compound; space group; theory; result
Al4NPAs2; R3m; GFN1-xTB (tight binding); unit cell volume (hexagonal axes, Z = 3) 461.7 Å³
Ti2MnRu; P4/mmm; r²SCAN; "unit cell volume 56.04 Å³; number of atoms in the cell 4"
CoFe; R-3m; GGA-PBEsol; "unit cell volume (hexagonal axes, 6 atoms) 64.90 Å³; volume per atom 10.82 Å³"
Bi2W3O12; P63; r2SCAN+U+rVV10; "unit cell volume 557.9 Å³; number of formula units Z 2"
La4IrTe3; P2/c; r2SCAN+rVV10; unit cell volume (Z = 2) 525.8 Å³
CsTlMnCl4Br2; I-4m2; HSE; "unit cell volume 556.3 Å³; number of formula units Z 2"
α-quartz SiO2; -; GGA-PBEsol; unit cell volume (9 atoms) 116.1 Å³
Ca2Pt3Si; R-3m; GGA-PBEsol; unit cell volume (hexagonal axes, 18 atoms) 316.6 Å³
ZnSO4·4H2O; P21/c; r2SCAN+rVV10; "unit cell volume 607.0 Å³; number of atoms in the cell 72"
CaCu11; I41/amd; r²SCAN; unit cell volume (48 atoms) 635.5 Å³
AgGaTe2; P21/c; GGA-PBEsol; unit cell volume (Z = 4) 461.6 Å³
Ca3InN3; P63/m; r²SCAN; "unit cell volume 240.7 Å³; number of formula units Z 2"